DFT results

- Ti<sub>4</sub>Ru<sub>6</sub>Bi<sub>2</sub>SbAs (space group Cm), -3% biaxial strain in the (001) plane: r²SCAN maximum first-shell Sb–neighbour separation r<sub>max</sub> 3.167 Å, out-of-plane strain normal to (001) 2.893 %